Calculations on CaAu2GeS2Se2 in C2 with r²SCAN yield a conventional cell volume (Z = 2) of 409.6 Å³.